First-principles data

| compound | symmetry | method | result |
|---|---|---|---|
| PdMnAgF₅ | Pm | r2SCAN+U | unit-cell volume (Z = 1) 117.3 Å³ |
| Al₂InN₂As | P3m1 | GGA-PBEsol | volume of the conventional unit cell (6 atoms) 94.69 Å³ |
| HgGeF6 | R-3 | HSE | unit cell volume (hexagonal axes) 352.3 Å³; number of atoms in the cell 24 |
| ZrN | P6₃/mmc | GGA-PBE | cell volume V 48.54 Å³; number of formula units Z 2 |
| Rb₃CaNb₄P₈O₃₂ | P1 | GGA-PBEsol | volume of the conventional unit cell (Z = 1) 759.8 Å³; volume per atom 15.83 Å³ |
| MoNaRb₂F₆ | Fm-3m | GGA-PBEsol | conventional cell volume (40 atoms) 636.0 Å³ |
| Ba₃SiS | Imma | HSE | volume of the conventional unit cell 806.1 Å³; number of atoms in the cell 20; volume per atom 40.30 Å³ |
| Al₃Ta | P4/mmm | GGA-PBEsol | unit cell volume (Z = 1) 65.56 Å³ |
| MgSrBa₂S₄ | P2/m | r2SCAN+SOC | unit cell volume (8 atoms) 221.3 Å³; volume per atom 27.66 Å³ |
| Rh₃NiNa₂Si₄ | Pmm2 | r2SCAN+rVV10 | conventional cell volume 158.3 Å³; number of atoms in the cell 10 |
| HfZnCu₂S₄ | I-42m | HSE | volume of the conventional unit cell (16 atoms) 323.7 Å³ |
| MnBr2 | P-31m | r²SCAN | cell volume V (9 atoms) 232.8 Å³ |
| VMn₂S₃ | Pbcm | r2SCAN+rVV10 | unit-cell volume 1176 Å³; number of atoms in the cell 72 |
| Ge₃Bi₂Se₂Te₄ | R3m | r2SCAN+rVV10 | volume of the conventional unit cell (hexagonal axes) 946.7 Å³; number of atoms in the cell 33; volume per atom 28.69 Å³ |
| TiNdTe₃ | Pnma | r2SCAN+rVV10 | cell volume 581.6 Å³; number of formula units Z 4 |
| Ni₈GeSi₇ | Pm | GGA-PBE | volume of the unit cell 198.5 Å³; number of formula units Z 1; volume per atom 12.41 Å³ |
| BiZn₂K₂Sb | P-6m2 | r2SCAN+rVV10 | volume of the conventional unit cell (6 atoms) 188.9 Å³ |
| PdCoZr₄ | P4/mcc | r²SCAN | unit cell volume 230.5 Å³; number of formula units Z 2; volume per atom 19.21 Å³ |
| MAX-phase V₂GeC | - | rev-vdW-DF2 | conventional cell volume 94.08 Å³; number of formula units Z 2; volume per atom 11.76 Å³ |
| GeZrSi₂O₈ | I-4m2 | MACE-MPA-0 (machine-learned potential) | unit cell volume (Z = 2) 251.2 Å³ |
| MgGa2Se4 | R-3m | DFT-LDA | conventional cell volume (hexagonal axes) 494.3 Å³; number of formula units Z 3 |
| BiSbS₃ | R3m | PET-MAD-S 1.6+D3(BJ) (machine-learned potential) | unit cell volume (hexagonal axes) 374.5 Å³; number of formula units Z 3 |
| MnRh₂Ge | I4/mmm | GGA-PBE | volume of the unit cell 111.4 Å³; number of formula units Z 2; volume per atom 13.93 Å³ |
| W₄SrO₁₂ | Im-3m | r2SCAN+U | unit cell volume (34 atoms) 454.9 Å³ |